First-principles data

crystal & symmetry & case & functional & result \\
\hline
Cu1 Ni3(1 0 2) surface & #123 & outermost layer Cu1 Ni3, subsurface Cu1 Ni3 & r2SCAN meta-GGA & surface formation energy 2.00 J m⁻² \\
weberite Na$_2$CuInF$_7$ & - & - & r2SCAN meta-GGA & density of states effective mass for electrons 12 m_e; N$_C$ (300 K) 1e+21 cm⁻³; spacing of the two lowest conduction bands in the spin channel of the CBM 0.00 eV; hole effective mass 22 m_e; hole DOS effective mass 12 m_e; 300 K effective density of valence-band states N$_V$ 9.9e+20 cm⁻³ \\